{"compound": "hexagonal Hf5Ge3", "space_group": "P6_3/mcm", "method": "ab initio molecular dynamics (r2SCAN, at a learned potential's melting point)", "ΔH_fus (AIMD) [kJ/mol]": 320.8, "volume expansion on melting ΔV/Vs [%]": 7.2, "mean atomic volume of the crystal at the computed melting point from first-principles molecular dynamics [Å^3/atom]": 20.74, "mass density of the liquid phase from first-principles molecular dynamics at the computed melting point [g/cc]": 10.36, "mean self-diffusion coefficient D of the liquid at the calculated melting temperature from ab initio molecular dynamics [10⁻⁵ cm²/s]": 2.0, "electronic DOS at EF of the melt from ab initio molecular dynamics at the calculated melting temperature [per eV and atom]": 0.79}
{"compound": "monoclinic Co6Cu", "space_group": "C2/m", "method": "PBEsol+DMFT", "Sommerfeld constant [mJ/(mol K²)]": 105.70}
{"compound": "hexagonal BaZnOTe", "space_group": "P6_3mc", "method": "r2SCAN+rVV10", "50 K vibrational entropy [J/(mol K)]": 24.0, "100 K vibrational entropy [J/(mol K)]": 60.0, "200 K vibrational entropy [J/(mol K)]": 112.8, "298 K vibrational entropy [J/(mol K)]": 148.0, "600 K vibrational entropy [J/(mol K)]": 214.8, "1000 K vibrational entropy [J/(mol K)]": 264.8}
{"compound": "tetragonal VFe5Al4", "space_group": "P4/mmm", "method": "PBEsol+DMFT", "Sommerfeld constant [mJ/(mol K²)]": 40.75}
{"compound": "rhombohedral Y4Zn3In", "space_group": "R-3m", "method": "r2SCAN meta-GGA", "energy above the convex hull [meV per atom]": 17, "cohesive energy [eV atom⁻¹]": 3.36, "total DOS at the Fermi energy [per eV per atom]": 0.87, "Sommerfeld parameter γ from the bare DOS at EF [mJ/(mol K²)]": 16.40, "crystal density [g/cc]": 5.84}
{"compound": "ScHfPt4Al2", "space_group": "P-6m2", "method": "r2SCAN meta-GGA", "energy above the convex hull [meV per atom]": 10, "cohesive energy [eV atom⁻¹]": 6.27, "total DOS at the Fermi energy [per eV per atom]": 0.55, "Sommerfeld parameter γ from the bare DOS at EF [mJ/(mol K²)]": 10.32, "crystal density [g/cc]": 12.95, "DFT+SOC formation energy [eV atom⁻¹]": -1.223}
{"compound": "orthorhombic Au7Zn2Al2", "space_group": "Imm2", "method": "r2SCAN meta-GGA", "energy above the convex hull [meV per atom]": 37, "cohesive energy [eV atom⁻¹]": 3.33, "total DOS at the Fermi energy [per eV per atom]": 0.23, "Sommerfeld parameter γ from the bare DOS at EF [mJ/(mol K²)]": 6.1, "crystal density [g/cc]": 14.24, "DFT+SOC formation energy [eV atom⁻¹]": -0.241}
{"compound": "monoclinic La2Pd2Au3", "space_group": "C2/m", "system": "-0.75% biaxial strain parallel to (010)", "method": "PBEsol+DMFT", "Sommerfeld constant [mJ/(mol K²)]": 6.853}
{"compound": "trigonal Fe3Ti2Si", "space_group": "P-3m1", "method": "r2SCAN meta-GGA", "remark": "doubtful: differences from other cells or methods may come from unequal k-meshes, smearings or other settings", "absolute entropy at 298.15 K [J/(mol K)]": 120.30}
{"compound": "MgCoO2", "space_group": "P21/m", "method": "r2SCAN+U", "50 K vibrational entropy [J/(mol K)]": 1.6, "100 K vibrational entropy [J/(mol K)]": 10.4, "200 K vibrational entropy [J/(mol K)]": 40.0, "298 K vibrational entropy [J/(mol K)]": 68.0, "600 K vibrational entropy [J/(mol K)]": 128.8, "1000 K vibrational entropy [J/(mol K)]": 178.0}
{"compound": "rhombohedral BiScS2", "space_group": "R-3m", "method": "r2SCAN meta-GGA", "energy above the convex hull [meV per atom]": 50, "cohesive energy [eV atom⁻¹]": 4.47, "total DOS at the Fermi energy [per eV per atom]": 0.14, "Sommerfeld parameter γ from the bare DOS at EF [mJ/(mol K²)]": 1.32, "crystal density [g/cc]": 5.34, "DFT+SOC formation energy [eV atom⁻¹]": -1.400}
{"compound": "Y3CoNi", "space_group": "C2/m", "method": "r2SCAN meta-GGA", "energy above the convex hull [meV per atom]": 42, "cohesive energy [eV atom⁻¹]": 4.51, "total DOS at the Fermi energy [per eV per atom]": 0.77, "Sommerfeld parameter γ from the bare DOS at EF [mJ/(mol K²)]": 9.10, "crystal density [g/cc]": 5.58}